We ran r2SCAN meta-GGA on Fe₃Pt in Fm3̄m and found that its net moment per formula unit is 9.39 μB.